According to PET-OMAD-S (machine-learned potential), HfZr5N6 [P-6m2] has a unit cell volume (Z = 1) of 140.0 Å³ and a volume per atom of 11.67 Å³.

At the PBEsol level, La9Ir2Sn3 [P-3m1] shows a unit cell volume (14 atoms) of 440.4 Å³.

At the r2SCAN level, LaAlO3 [P3m1] shows a unit cell volume (5 atoms) of 67.39 Å³ and a volume per atom of 13.48 Å³.

At the HSE12s level, Hf3Pd4Si4 [Immm] shows a unit cell volume of 347.8 Å³ and a number of formula units Z of 2.

At the r2SCAN level, stannite Cu2HgSnSe4 [I-42m] shows a unit cell volume of 395.4 Å³ and a number of formula units Z of 2.

At the CAM-B3LYP level, CdGaSbS [R3m] shows a unit cell volume (hexagonal axes, 12 atoms) of 325.5 Å³.

According to TM, ZrNiCuSi2 [I-4m2] has a unit cell volume of 136.9 Å³ and a number of atoms in the cell of 10.

At the MACE-MPA-0 (machine-learned potential) level, TaNbP2 [Pc] shows a unit cell volume of 124.0 Å³ and a number of formula units Z of 2.

At the CHGNet 0.3.0 (machine-learned potential) level, FeCo2Pt [P2/m] shows a unit cell volume (4 atoms) of 49.12 Å³ and a volume per atom of 12.28 Å³.

At the SevenNet-l3i5 (machine-learned potential) level, CdHg2Zn2S5 [R3m] shows a unit cell volume (hexagonal axes) of 1444 Å³, a number of formula units Z of 6 and a volume per atom of 24.06 Å³.

At the LDA level, As2SbTe2S [P-3m1] shows a unit cell volume (Z = 1) of 143.7 Å³.

At the r2SCAN level, In3Ge2 [Pm-3m] shows a unit cell volume (15 atoms) of 357.1 Å³ and a volume per atom of 23.81 Å³.

At the PBEsol level, Sr2Ti2P2OF2 [I4/mmm] shows a unit cell volume of 298.3 Å³ and a number of formula units Z of 2.

At the r2SCAN level, Tm3Pt4 [R-3] shows a unit cell volume (hexagonal axes) of 819.4 Å³ and a number of atoms in the cell of 42.

At the PBEsol level, ordered CdPtSi0.5Ge0.5 [Pmc21] shows a unit cell volume of 204.2 Å³, a number of atoms in the cell of 12 and a volume per atom of 17.02 Å³.

At the r2SCAN+rVV10 level, ReNb2WSe8 [Pmm2] shows a unit cell volume (12 atoms) of 254.0 Å³.

At the PET-OMat-S+D3(BJ) (machine-learned potential) level, In2Ga2Se3Te [P3m1] shows a unit cell volume of 225.7 Å³, a number of formula units Z of 1 and a volume per atom of 28.21 Å³.

According to r2SCAN, Cu3GaO3 [Immm] has a unit cell volume (28 atoms) of 438.8 Å³.

According to r2SCAN+rVV10, Ga3W2Mo2Se11 [C2] has a unit cell volume of 1626 Å³ and a number of formula units Z of 4.

At the revPBE level, cubic Ag2O [Pn-3m] shows a unit cell volume of 116.1 Å³ and a number of atoms in the cell of 6.

At the PET-OMat-S (machine-learned potential) level, Li2CdSnSe2Te2 [C2] shows a unit cell volume of 481.4 Å³ and a number of atoms in the cell of 16.

According to r2SCAN, Hf2Ti3Ga4 [P21/c] has a unit cell volume of 311.0 Å³ and a number of formula units Z of 2.

According to r2SCAN+U, CoSnF6 [R-3] has a unit cell volume (hexagonal axes) of 321.8 Å³ and a number of atoms in the cell of 24.

At the r2SCAN+U level, alpha-mercurous molybdate shows a unit cell volume of 460.3 Å³ and a number of formula units Z of 4.

At the r2SCANh level, Mg15SnAs8N24 [P1] shows a unit cell volume (Z = 1) of 581.3 Å³.

At the r2SCAN level, rubidium tetrafluorobromate [I4/mcm] shows a unit cell volume (Z = 4) of 469.9 Å³.

According to r2SCAN+rVV10, NiBi3 [Pnma] has a unit cell volume (16 atoms) of 417.8 Å³.

According to r2SCAN+rVV10, Cr2InAs3 [P-3m1] has a unit cell volume of 111.7 Å³, a number of atoms in the cell of 6 and a volume per atom of 18.62 Å³.

At the MACE-MPA-0 (machine-learned potential) level, Ti8Ni2AgPd [I4/mmm] shows a unit cell volume (Z = 2) of 376.0 Å³.

According to r2SCAN+rVV10, PaSbSe4 [C2/m] has a unit cell volume of 357.0 Å³, a number of atoms in the cell of 12 and a volume per atom of 29.75 Å³.

According to vdW-DF-cx, Mo4C3 [R-3m] has a unit cell volume (hexagonal axes, 21 atoms) of 236.4 Å³.

At the PBE level, NbWCr2N2 [P4mm] shows a unit cell volume of 65.93 Å³ and a number of atoms in the cell of 6.